First-principles data

| Compound | Symmetry | System | Functional | Donor ionisation energy (E_C − E_D) [eV] | H_i acceptor level above the VBM [eV] | min(E_T − E_V, E_C − E_T) for the deepest defect level [eV] |
|---|---|---|---|---|---|---|
| ZnCdTe2 | I-42d | H interstitial | r²SCAN, against HSE06's band edges | 0.72 | 1.09 | 0.72 |